{"compound": "amorphous La2O3", "system": "Zn on La's site", "method": "HSE06", "remark": "this method failed its lab check; a learned potential made the glass", "standard deviation over sites of the transition level above valence band (0/-1) [eV]": 0.24}
{"compound": "glassy O₀.₅₇₁₄In₀.₁₄₂₉Ga₀.₁₄₂₉Zn₀.₁₄₂₉", "system": "Cr dopant on an In site (Cr_In)", "method": "HSE06", "remark": "this method failed its lab check; a learned potential made the glass; often metastable", "standard deviation over sites of the transition level above valence band (0/-1) [eV]": 0.28}
{"compound": "glassy O₀.₆₆₆₇Hf₀.₃₃₃₃", "system": "Ti at an interstitial site (Tiᵢ)", "method": "HSE06", "remark": "this method failed its lab check; a learned potential made the glass", "standard deviation over sites of the transition level above valence band (+4/+3) [eV]": 0.30, "standard deviation over sites of the transition level above valence band (+3/+2) [eV]": 0.22, "standard deviation over sites of the transition level above valence band (+2/+1) [eV]": 0.33, "standard deviation over sites of the transition level above valence band (+1/0) [eV]": 0.29, "standard deviation over sites of the transition level above valence band (+2/0) [eV]": 0.21}
{"compound": "glassy N-Si (42.9 at.% Si, balance N)", "system": "Br dopant on a N site (Br_N)", "method": "HSE06", "remark": "this method failed its lab check in oxides; a learned potential made the glass; the carrier often lies away from the defect", "standard deviation over sites of the transition level above valence band (+2/+1) [eV]": 0.54}
{"compound": "glassy O₀.₆₆₆₇Ti₀.₃₃₃₃", "system": "interstitial Ti (Tiᵢ)", "method": "HSE06", "remark": "this method failed its lab check; a learned potential made the glass; the carrier often lies away from the defect", "standard deviation over sites of the transition level above valence band (+3/+2) [eV]": 0.26, "standard deviation over sites of the transition level above valence band (+2/+1) [eV]": 0.24, "standard deviation over sites of the transition level above valence band (+4/+2) [eV]": 0.16, "standard deviation over sites of the transition level above valence band (+3/+1) [eV]": 0.12}